First-principles data

Task: estimate the r²SCAN+rVV10 result for InBiS3 [Pnma, orthorhombic].
Answer: conventional cell volume 475.0 Å³ and number of formula units Z 4

Task: estimate the MACE-MPA-0 (machine-learned potential) result for GaInAs2 [P3m1, trigonal].
Answer: cell volume 107.6 Å³ and number of formula units Z 1

Q: What does PBEsol give for millerite (NiS) [R3m]?
A: The volume of the conventional unit cell (hexagonal axes, Z = 9) is 237.4 Å³.

Task: estimate the Stillinger-Weber (force field) result for HgZn2S3 [I-4m2].
Answer: cell volume 257.5 Å³ and number of formula units Z 2

Task: estimate the HSE06 result for In5GaAs2Bi4 [C2, monoclinic].
Answer: unit cell volume (24 atoms) 807.9 Å³ and volume per atom 33.66 Å³

Task: estimate the GFN1-xTB (tight binding) result for 3R-MoS2 (remark: doubtful: it relaxed to a cell whose proportions differ from the given one's by over 8%).
Answer: volume of the conventional unit cell (hexagonal axes, 9 atoms) 160.1 Å³ and volume per atom 17.79 Å³

Task: estimate the PBEsol result for ZnCu2SiS2Te2 [Fmm2, orthorhombic].
Answer: unit cell volume 690.5 Å³ and number of atoms in the cell 32

Task: estimate the MACE-MPA-0 (machine-learned potential) result for Al3Ga2InScN7 [Cm, monoclinic].
Answer: unit cell volume 339.3 Å³, number of atoms in the cell 28 and volume per atom 12.12 Å³

Task: estimate the PBEsol result for B2AlP2As [P3m1, trigonal].
Answer: conventional cell volume 87.10 Å³ and number of atoms in the cell 6

Task: estimate the optPBE-vdW result for NiPtMo2 [Pmm2, orthorhombic].
Answer: unit cell volume 58.23 Å³ and number of atoms in the cell 4

Q: What does PET-OMAD-S+D3(BJ) (machine-learned potential) give for Pd4Te3SeS4 [P1, triclinic] (remark: doubtful: it relaxed to a cell whose proportions differ from the given one's by over 8%)?
A: The conventional cell volume (12 atoms) is 246.0 Å³.

Task: estimate the r²SCAN+U result for FeSrSi2O6 [C2221, orthorhombic].
Answer: cell volume V (40 atoms) 562.0 Å³

Q: What does MACE-MPA-0 (machine-learned potential) give for Co2PtFe8 [C2/m]?
A: The cell volume (22 atoms) is 269.9 Å³ and the volume per atom is 12.27 Å³.

Q: What does r²SCAN give for Mg2Hg2S3Te [Pmmm]?
A: The unit-cell volume is 174.5 Å³ and the number of formula units Z is 1.

Q: What does r²SCAN give for CoSiSe [P21/c]?
A: The cell volume V (Z = 4) is 178.9 Å³.

Task: estimate the PBEsol result for MnInAl2 [I4/mmm].
Answer: volume of the unit cell (8 atoms) 124.9 Å³